DFT (r2SCAN) gives PdYBa2O6 [#225] a total magnetic moment per formula unit of 1.0 μB.